Compound; Space group; Theory; Result
CsCl-type CoFe; -; SCAN; "conventional cell volume 22.46 Å³; number of atoms in the cell 2"
CsBePO4; Pnma; r2SCAN+rVV10; "conventional cell volume 390.3 Å³; number of formula units Z 4; volume per atom 13.94 Å³"
YMgRh; Pnma; r2SCAN; conventional cell volume (12 atoms) 246.7 Å³
GdMnNiB6; Imm2; r2SCAN; "conventional cell volume 163.6 Å³; number of atoms in the cell 18"
rhombohedral Sb; R-3m; HSEsol; "conventional cell volume (hexagonal axes, 6 atoms) 179.3 Å³; volume per atom 29.89 Å³"
NiO2; P42/mnm; r2SCAN+rVV10; conventional cell volume (Z = 2) 51.73 Å³
LiFe2SbO6; Cmc21; r2SCAN+U; conventional cell volume (Z = 4) 422.8 Å³
WRuP2Cl2; P-6m2; rev-vdW-DF2; conventional cell volume (6 atoms) 105.0 Å³